Calculated properties

According to r²SCAN+rVV10, CaMnC in No. 129 has a real part of the relative permittivity at 633 nm of -3.9 and an imaginary part of the relative permittivity at 633 nm of 10.
According to r²SCAN shifted to the HSE06 gap, Ag3AuSe2 in R32 has a n_⊥c (λ = 589 nm) of 3.60 and an index of refraction for c-polarized light (589 nm) of 4.29.
At the r2SCAN level, Nb3Mo2C in No. 12 shows a V/N of 15.2 Å³ per atom.
According to HSE06, Sc2CoPd in P4/mmm has a frequency of the lowest Γ-point optical mode (negative values denote imaginary frequencies) of 129.3 cm⁻¹.